At the r²SCAN+rVV10 level, Ba2Sb3 [No. 14] shows a cell volume V of 1496 Å³ and a number of atoms in the cell of 40.
According to RPBE, B2 RuTi [Pm-3m] has a unit cell volume (Z = 1) of 29.78 Å³.
At the r²SCAN+rVV10 level, EuBeSi [P63/mmc] shows a volume of the unit cell (6 atoms) of 116.5 Å³.
According to r2SCAN, V2AuCuO6 [No. 146] (remark: doubtful: it relaxed to a cell whose proportions differ from the given one's by over 8%) has a unit cell volume (hexagonal axes) of 330.8 Å³ and a number of atoms in the cell of 30.
At the r2SCAN level, ThNi5 [P6/mmm] shows a unit cell volume of 82.32 Å³ and a number of formula units Z of 1.
At the r²SCAN+rVV10 level, YRb3Cl6 [No. 15] shows a unit cell volume of 2482 Å³ and a number of atoms in the cell of 80.
At the optB88-vdW level, NiAs-type NbS [P63/mmc] shows a unit-cell volume (Z = 2) of 63.07 Å³.
At the r2SCAN level, half-Heusler BiPdEr shows a conventional cell volume (Z = 4) of 292.0 Å³.